Within PET-OMat-S (machine-learned potential), FeMn2CSn (space group P4/mmm) is found to have a cell volume (Z = 1) of 58.15 Å³.

Within DFT-HSE06, Cl6 Fr2 Sc1 Tl1 (space group Fm-3m, No. 225) is found to have a cell volume of 1404 Å³ and a number of formula units Z of 4.